Calculated properties

Compound & Symmetry & Case & Theory & Share of the lattice thermal conductivity that is tunnelling between modes at 300 K by the Boltzmann equation in a learned potential, with one element's mass changed [%] & Share of the heat-carrying phonons' scattering that is by four-phonon collisions at 300 K by the Boltzmann equation in a learned potential, with one element's mass changed [%] & Free path beyond which half of the heat is carried at 300 K by the Boltzmann equation in a learned potential, with one element's mass changed [nm] \\
\hline
YDyO$_{2}$Se & P$\bar{3}$m1 & temperature: 300, mass of: Y, mass: 45.0 & Boltzmann equation in PET-OMat, on a structure that the potential relaxed and DFT didn't, with Y's mass set to 45 & 2 & 6 & 29.1 \\